When TiNi12Si3 [P4/mmm, #123] is calculated with r²SCAN, the DOS(EF) is 0.46 per eV per atom.

We ran r²SCAN on V2NiB2 [P4/mbm, #127] and found that its DOS(EF) is 0.71 per eV per atom.

We ran r²SCAN on ZrPd3Au3 [P6_3/m, #176] and found that its DOS(EF) is 0.39 per eV per atom.

When MgPdGa2 [Cmcm, #63] is calculated with r²SCAN, the DOS(EF) is 0.28 per eV per atom.